Computed values

| compound | space group | case | functional | ΔE vs. the undeformed cell [meV/atom] | direction-averaged in-plane stress σip (positive for tension) [GPa] |
|---|---|---|---|---|---|
| LaAu2Li2 | I4/mmm | -1.6% biaxial strain in the (001) plane | CHGNet 0.3.0 (machine-learned potential) | 1.863 | -0.872 |